First-principles data

When Ir2SbAsTe2 (Pm) is calculated with DFT-r2SCAN, the unit cell volume (Z = 1) is 131.9 Å³ and the volume per atom is 21.98 Å³.

We ran DFT-PBE on Ho2MnSi3 (P6/mmm, no. 191) and found that its volume of the unit cell (Z = 2) is 223.7 Å³.

When CaAl2PtPb (Fmm2) is calculated with r2SCAN+SOC, the conventional cell volume (Z = 4) is 432.7 Å³.

When Sc4InAl (Amm2, no. 38) is calculated with MACE-MPA-0 (machine-learned potential), the unit cell volume is 268.5 Å³ and the number of atoms in the cell is 12.

We ran SevenNet-l3i5 (machine-learned potential) on Sc2MnCuAl4 (Amm2, no. 38) and found that its unit cell volume (Z = 2) is 263.0 Å³.

When HfIrCuSn (I-4m2, no. 119) is calculated with DFT-r2SCAN, the volume of the unit cell (8 atoms) is 133.3 Å³.

We ran rVV10 on TaNbO (P4mm) and found that its unit-cell volume (6 atoms) is 83.43 Å³.

We ran DFT-PBE on Cd3Zn3S4Se2 (P3m1, no. 156) and found that its volume of the unit cell (Z = 1) is 290.5 Å³.

When Pr4Cu3Bi8 (P-42m, no. 111) is calculated with DFT-r2SCAN, the volume of the conventional unit cell is 415.7 Å³ and the number of formula units Z is 1.

When YLuF6 (Fm-3m, no. 225) is calculated with optB88-vdW, the unit cell volume is 647.5 Å³ and the number of atoms in the cell is 32.

We ran DFT-r2SCAN on TaTiPt10 (C2/m, no. 12) and found that its cell volume V (24 atoms) is 369.6 Å³ and its volume per atom is 15.40 Å³.

We ran DFT-r2SCAN on Mo2Pt4NiSi5 (Pm, no. 6) and found that its unit cell volume is 175.9 Å³ and its number of formula units Z is 1.

We ran MS2 on Y2CN2O2 (P63/mmc, no. 194) and found that its unit-cell volume (14 atoms) is 194.0 Å³ and its volume per atom is 13.85 Å³.

When trirutile manganese antimonate is calculated with r2SCAN+rVV10, the unit cell volume (Z = 2) is 208.8 Å³.

We ran optB88-vdW on alpha-SnSe (Pnma) and found that its cell volume is 239.5 Å³ and its number of atoms in the cell is 8.

We ran r2SCAN+U+rVV10 on CuCoO(AsO4) (Pnma) and found that its unit cell volume (32 atoms) is 369.6 Å³ and its volume per atom is 11.55 Å³.

We ran SG4 on MgPbHgSnTe4 (P2/m, no. 10) and found that its conventional cell volume (Z = 1) is 232.7 Å³.

When Al6As5P (P31m, no. 157) is calculated with PET-OMat-S (machine-learned potential), the unit-cell volume (Z = 1) is 276.7 Å³.

We ran DFT-PBEsol on TiBiFeRuO6 (R3) and found that its unit cell volume (hexagonal axes) is 342.4 Å³ and its number of formula units Z is 3.

We ran DFT-PBEsol on Au4As5P (Cm) and found that its unit cell volume (20 atoms) is 427.7 Å³.

We ran AM05 on cubic perovskite barium zirconate and found that its volume of the conventional unit cell is 73.62 Å³ and its number of atoms in the cell is 5.

We ran DFT (LDA) on CaGeTe2 (Fd-3m, no. 227) and found that its unit cell volume (64 atoms) is 1785 Å³.

We ran DFT-r2SCAN on La2AlWN5 (Ima2, no. 46) and found that its unit cell volume (Z = 4) is 489.2 Å³.

When TiAgPt2 (P4/mmm, no. 123) is calculated with EAM (force field), the conventional cell volume is 63.01 Å³ and the number of formula units Z is 1.